- rhombohedral K4Ti2Ta2O11 (R-3m): r2SCAN+U theoretical band gap 3.25 eV
- L10 PtZn (P4/mmm), (102) surface: r2SCAN meta-GGA work function 4.58 eV
- TlHS (Cmc21): r2SCAN, averaged at 300 K mean hole mass 0.49 mₑ
- rhombohedral LaTh3N5 (R3m): r2SCAN meta-GGA volume 17.8 Å³/atom